We ran r²SCAN on YMnGa6 [P4/mmm] and found that its bulk modulus is 80 GPa.